{"formula": "PdSiF6", "sg": "R-3", "case": "for T = 600 K", "xc": "r²SCAN", "percentage ratio of third-order to harmonic forces under classical thermal sampling": 22, "percentage share of four-phonon interactions in the scattering of heat-conducting phonons": 26, "100 × κ_C/(κ_P + κ_C)": 10}
{"formula": "EuAl3(BO3)4 (europium aluminum borate)", "sg": "C2", "case": "for T = 600 K", "xc": "r²SCAN", "percentage ratio of third-order to harmonic forces under classical thermal sampling": 17, "percentage share of four-phonon interactions in the scattering of heat-conducting phonons": 9, "100 × κ_C/(κ_P + κ_C)": 33}
{"formula": "Ca2CoNbO6", "sg": "P21/c", "case": "for T = 600 K", "xc": "r2SCAN+U", "percentage ratio of third-order to harmonic forces under classical thermal sampling": 20, "percentage share of four-phonon interactions in the scattering of heat-conducting phonons": 12, "100 × κ_C/(κ_P + κ_C)": 20}
{"formula": "quaternary Heusler TiFeCoAl", "case": "for T = 300 K", "xc": "r²SCAN", "percentage ratio of third-order to harmonic forces under classical thermal sampling": 9, "percentage share of four-phonon interactions in the scattering of heat-conducting phonons": 6, "100 × κ_C/(κ_P + κ_C)": 0.00}
{"formula": "Ca3Ga2P4", "sg": "C2/c", "case": "for T = 300 K", "xc": "r²SCAN", "percentage ratio of third-order to harmonic forces under classical thermal sampling": 18, "percentage share of four-phonon interactions in the scattering of heat-conducting phonons": 17, "100 × κ_C/(κ_P + κ_C)": 14}
{"formula": "Cu2MnSnSe2S2", "sg": "C2", "case": "for T = 300 K", "xc": "r²SCAN", "percentage ratio of third-order to harmonic forces under classical thermal sampling": 23, "percentage share of four-phonon interactions in the scattering of heat-conducting phonons": 16, "100 × κ_C/(κ_P + κ_C)": 2}
{"formula": "CdAl2SeS3", "sg": "P1", "case": "for T = 300 K", "xc": "r²SCAN", "percentage ratio of third-order to harmonic forces under classical thermal sampling": 18, "percentage share of four-phonon interactions in the scattering of heat-conducting phonons": 8, "100 × κ_C/(κ_P + κ_C)": 1}
{"formula": "MgAl2TeSe3", "sg": "P1", "case": "for T = 600 K", "xc": "r2SCAN+rVV10", "percentage ratio of third-order to harmonic forces under classical thermal sampling": 26, "percentage share of four-phonon interactions in the scattering of heat-conducting phonons": 14, "100 × κ_C/(κ_P + κ_C)": 3}
{"formula": "CuPtF6", "sg": "P-1", "case": "for T = 600 K", "xc": "r²SCAN", "percentage ratio of third-order to harmonic forces under classical thermal sampling": 25, "percentage share of four-phonon interactions in the scattering of heat-conducting phonons": 17, "100 × κ_C/(κ_P + κ_C)": 32}
{"formula": "Zr5Te4", "sg": "I4/m", "case": "for T = 300 K", "xc": "r²SCAN", "percentage ratio of third-order to harmonic forces under classical thermal sampling": 16, "percentage share of four-phonon interactions in the scattering of heat-conducting phonons": 3, "100 × κ_C/(κ_P + κ_C)": 2}
{"formula": "NaErS2", "sg": "R-3m", "case": "for T = 300 K", "xc": "r²SCAN", "percentage ratio of third-order to harmonic forces under classical thermal sampling": 20, "percentage share of four-phonon interactions in the scattering of heat-conducting phonons": 9, "100 × κ_C/(κ_P + κ_C)": 2}
{"formula": "LiEuPS4", "sg": "I41/acd", "case": "for T = 300 K", "xc": "r²SCAN", "percentage ratio of third-order to harmonic forces under classical thermal sampling": 19, "percentage share of four-phonon interactions in the scattering of heat-conducting phonons": 7, "100 × κ_C/(κ_P + κ_C)": 16}
{"formula": "Y3CuGeSe7", "sg": "P63", "case": "for T = 600 K", "xc": "r²SCAN", "percentage ratio of third-order to harmonic forces under classical thermal sampling": 25, "percentage share of four-phonon interactions in the scattering of heat-conducting phonons": 15, "100 × κ_C/(κ_P + κ_C)": 37}
{"formula": "BaGeTeO6", "sg": "P312", "case": "for T = 300 K", "xc": "r²SCAN", "percentage ratio of third-order to harmonic forces under classical thermal sampling": 13, "percentage share of four-phonon interactions in the scattering of heat-conducting phonons": 6, "100 × κ_C/(κ_P + κ_C)": 2}
{"formula": "InAlF6", "sg": "R-3", "case": "for T = 600 K", "xc": "r²SCAN", "percentage ratio of third-order to harmonic forces under classical thermal sampling": 24, "percentage share of four-phonon interactions in the scattering of heat-conducting phonons": 17, "100 × κ_C/(κ_P + κ_C)": 15}
{"formula": "Li3BP2O8", "sg": "P-1", "case": "for T = 600 K", "xc": "r²SCAN", "percentage ratio of third-order to harmonic forces under classical thermal sampling": 19, "percentage share of four-phonon interactions in the scattering of heat-conducting phonons": 21, "100 × κ_C/(κ_P + κ_C)": 46}